Computed values

## GaInZr2 (P4/mmm)
r²SCAN-L results
unit cell volume: 81.41 Å³
number of atoms in the cell: 4

## V2CO (R-3m)
r2SCAN results
cell volume V (hexagonal axes, Z = 3): 111.1 Å³
volume per atom: 9.260 Å³

## Be3Cd2Te5 (I-4m2)
PET-OMat-S (machine-learned potential) results
volume of the unit cell: 552.7 Å³
number of formula units Z: 2

## CoMoBr3Cl2 (P-1)
r²SCAN+rVV10 results
unit cell volume: 355.0 Å³
number of formula units Z: 2
volume per atom: 25.36 Å³